Simulation summary

At the SevenNet-l3i5+D3(BJ) (machine-learned potential) level, SbOF [P21] shows a unit cell volume (6 atoms) of 99.19 Å³. According to r²SCAN, NaRuBi2O6 [P21/c] (remark: not the ground state) has a cell volume of 269.4 Å³ and a number of formula units Z of 2.